Ag₄Br₃F₂ (space group C2/c) by r2SCAN meta-GGA → formation energy -0.7 eV atom⁻¹
BaNb₀.₇₅Sn₀.₂₅O₃ (space group Pm-3m), configurationally random alloy by r2SCAN meta-GGA → formation energy -2.9 eV atom⁻¹
Sr3Ca3Al4Te2O18 (space group P321) by r2SCAN meta-GGA → formation energy -2.8 eV atom⁻¹
CrPt₅ (space group P-62m) by r2SCAN meta-GGA → formation energy -0.1 eV atom⁻¹
Cu6Zn3As4S12 (space group P1) by r2SCAN meta-GGA → formation energy -0.4 eV atom⁻¹
Cs2Zn3NpF12 (space group R-3m) by r2SCAN meta-GGA → formation energy -3.1 eV atom⁻¹
C₄H₁₂O₃Si (space group P2₁/c) by r2SCAN+rVV10 → formation energy -0.4 eV atom⁻¹
ordered Ge₀.₂₅Si₀.₇₅O₂ (space group Cc) by r2SCAN meta-GGA → formation energy -2.7 eV atom⁻¹
La2PtSe (space group P4/mmm) by r2SCAN+SOC → formation energy -1.7 eV atom⁻¹
K₂ZnSn₂Se₆ (space group P4/ncc) by r2SCAN+rVV10 → formation energy -0.9 eV atom⁻¹
Ba₃ScN₃ (space group Cmce) by r2SCAN meta-GGA → formation energy -1.0 eV atom⁻¹
Rb3NaCuI5 (space group Imm2) by r2SCAN+rVV10 → formation energy -1.5 eV atom⁻¹
Sc2Hf6Zr (space group C2/m) by r2SCAN meta-GGA → formation energy 0.0 eV atom⁻¹
Mo₄GaGeC₂ (space group P-6m2) by r2SCAN meta-GGA → formation energy -0.1 eV atom⁻¹
Na3BeO3 (space group P21/c) by r2SCAN meta-GGA → formation energy -1.8 eV atom⁻¹
V₃WCr₄ (space group P4/mmm) by r2SCAN meta-GGA → formation energy 0.0 eV atom⁻¹
Sr₀.₉₃₈Ru₀.₀₆₂O (space group Fm-3m), configurationally random alloy by r2SCAN meta-GGA → formation energy -2.8 eV atom⁻¹
Ca₂AgSi (space group Fm-3m) by r2SCAN meta-GGA → formation energy -0.4 eV atom⁻¹
Mn₂Pd₃Ag₄Au₂ (space group C2/m), FM spin arrangement by r2SCAN meta-GGA → formation energy -0.2 eV atom⁻¹
CsPCl₆ (space group F-43m) by MS-B86bl → formation energy -0.9 eV atom⁻¹
PbCl2-type ThS2 (space group Pnma) by RPBE → formation energy -1.9 eV atom⁻¹ [experiment: formation enthalpy = -626.3 kJ/mol (298 K)]
Ca2U2O7 (space group P-1) by r2SCAN+U → formation energy -3.6 eV atom⁻¹
SrZnIrO₅ (space group C2/c) by r2SCAN meta-GGA → formation energy -1.6 eV atom⁻¹
La₄Fe₃IrSi₄ (space group P-4m2) by r2SCAN meta-GGA → formation energy -0.6 eV atom⁻¹